Simulation summary

Ti2Co (I4/mcm) by HSE06 => cell volume V 175.5 Å³, number of formula units Z 4
Ir₃Ta (Pmmn, orthorhombic) by PET-OMat-S (machine-learned potential) => volume of the conventional unit cell (Z = 2) 121.4 Å³
γ-GaSe (R3m, rhombohedral) by rev-vdW-DF2 => unit-cell volume (hexagonal axes, 12 atoms) 298.7 Å³
Ag₂BaS₂SiTe₂ (C2, monoclinic) by PBEsol+D3 => conventional cell volume 395.9 Å³, number of atoms in the cell 16, volume per atom 24.75 Å³
Er₃GaTe₂ (Immm, orthorhombic) by r²SCAN+rVV10 => cell volume V 325.3 Å³, number of atoms in the cell 12
GeLi₂O₂S (Cc, monoclinic) by PBEsol => cell volume (Z = 4) 311.5 Å³
NiRuSi₂Zr₂ (R-3m, rhombohedral) by LDA => unit cell volume (hexagonal axes, Z = 3) 303.7 Å³
Br₄CuNaRb (I-4m2, tetragonal) by PBEsol => volume of the conventional unit cell 495.4 Å³, number of atoms in the cell 14
YIn4N5 (I-4m2) by LDA => cell volume V (Z = 2) 316.3 Å³, volume per atom 15.81 Å³
RhGe4 (P3121) by r2SCAN => unit cell volume (Z = 3) 262.0 Å³
F₆K₄O₂ (P-1, triclinic) by r2SCAN => cell volume (12 atoms) 230.9 Å³
Se₃Y₂ (P-3m1, trigonal) by LDA => unit cell volume (5 atoms) 124.6 Å³
AgInTe₄Zn₂ (I-4, tetragonal) by r²SCAN+rVV10 => unit-cell volume (16 atoms) 490.4 Å³, volume per atom 30.65 Å³
Hg₇SSeTe₅ (Cm, monoclinic) by r2SCAN => unit cell volume (28 atoms) 929.2 Å³
LaNaNb₂O₇ (I-4m2, tetragonal) by r2SCAN => volume of the conventional unit cell 322.7 Å³, number of atoms in the cell 22
C₅Nb₂Si₃ (R3m, rhombohedral) by MACE-MPA-0 (machine-learned potential) => conventional cell volume (hexagonal axes, Z = 3) 358.1 Å³